compound & symmetry & system & method & remark & result \\
\hline
Sc10Ge6C & P-31m & (10-11) surface plane, Sc termination above Ge & DFT-r2SCAN & - & γ_surf 1.47 J m-2 \\
ordered PtTa0.75Nb0.25 & I4/mmm & - & PET-MAD-S 1.6 (machine-learned potential) & - & cell volume per atom 16.2 Å^3/atom \\
C12H12Br2CdN2 & C2/c & - & r2SCAN with spin–orbit coupling & - & VB spin splitting 0.00 meV; spin-splitting parameter α of the valence band 0.00 eV Å; energy separation of the spin-split conduction bands 0.00 meV; conduction band spin splitting parameter α_c 0.00 eV Å \\
SrCa5Mg3 intermetallic & P63/mcm & - & DFT-r2SCAN & - & σ_abs/V for a small spherical nanoparticle in water at λ = 400–700 nm 58 μm²/μm³; σ_abs/V for a small spherical nanoparticle in water at λ = 700–1350 nm 4.5 μm²/μm³ \\
HfRh2Al5 intermetallic & I4/mmm & - & DFT-r2SCAN & metallic, and in good metals electrons carry most of the heat & ratio of bulk modulus to shear modulus 1.57; compressional wave velocity 5.99 km s⁻¹; S-wave velocity V_S 3.52 km s⁻¹; average speed of sound 3.90 km s⁻¹; T_Debye 468 K; minimum phonon thermal conductivity 1.2 W m⁻¹ K⁻¹ \\
HfZrMnRh intermetallic & F-43m & - & DFT-r2SCAN & - & orbital-resolved DOS at E_F for Hf 5d (eV⁻¹ per Hf atom) 0.20; orbital-resolved DOS at E_F for Zr 4d (eV⁻¹ per Zr atom) 0.23; orbital-resolved DOS at E_F for Mn 3d (eV⁻¹ per Mn atom) 0.26; orbital-resolved DOS at E_F for Rh 4d (eV⁻¹ per Rh atom) 0.34 \\
cubic PtP2(100) covered by tetragonal SmSF(001) & - & - & r2SCAN+rVV10 & - & work of separation W_sep 1.77 J m-2; smallest cross-interface atomic separation 2.56 Å; interfacial dipole -0.86 eV \\
Fm-3m Rh(100) on P4/nmm BaHfN2(001) & - & - & r2SCAN+rVV10 & this method failed a lab check: work of separation & work of separation W_sep 1.52 J m-2 \\
4Hb-tantalum disulfide & - & sheet, thickness of 3 layers & HISS+SOC & - & average DOS within approximately ±0.2 eV of the Fermi level 0.404 states/eV per atom \\
AlTa3(PO4)6 & R3 & - & DFT-r2SCAN & signs depend on the cell's orientation & SHG tensor component d33 -1.18 pm/V; SHG tensor component d11 -0.76 pm/V; SHG tensor component d22 0.66 pm/V; SHG tensor component d31 0.50 pm/V \\
hafnium molybdenum antimonide Hf2MoSb & P4/mmm & - & DFT-r2SCAN & - & DOS(E_F) (with SOC) 0.57 per eV per atom \\
sodium bismuthide (Na3Bi) & P-3c1 & Bi vacancy, in the growth environment that most promotes this defect & r2SCAN+rVV10 with HSE06 band edges & further charges may be stable & E_form at the VBM (q = +3) -0.10 eV; E_form at the VBM (q = +2) -0.42 eV \\